Simulation summary

WMoO4 [P2/c] was studied in PBEsol, where its conventional cell volume equals 129.5 Å³ and its number of formula units Z equals 2.
tetragonal Fe₂NiNO [I4mm] was studied in PBE, where its unit cell volume equals 102.3 Å³ and its number of atoms in the cell equals 10.